Computed values

omega-phase titanium, +0.5% uniaxial strain along [1-100] / PBEsol / e-ph coupling constant 0.474 / 300 K electron mean free path 3.207 nm [experiment: unstrained Ti (P63/mmc): electron–phonon coupling constant 0.38 (empirical, from tunnelling, Tc and specific heat)]
TlAlTe2 (C2), no spin / r²SCAN / calculated minimum direct band gap 1.61 eV